We ran CHGNet 0.3.0 (machine-learned potential) on Ti2AlC MAX phase (space group P6_3/mmc) (+1.5% equibiaxial strain in (0001)) and found that its strain energy is 3.774 meV atom⁻¹ and its average of the two in-plane principal stresses (tension taken as positive) is 2.671 GPa.